| Formula | Space group | Method | Band gap calculated with the r2SCANh hybrid functional [eV] | r²SCANh direct–fundamental gap difference [eV] |
|---|---|---|---|---|
| RhCr$_2$O$_4$ | Fd-3m, no. 227 | r2SCANh | 2.28 | 0.16 |
| FeCaLiAs$_2$ | P2/m, no. 10 | r2SCANh | 1.16 | 0.04 |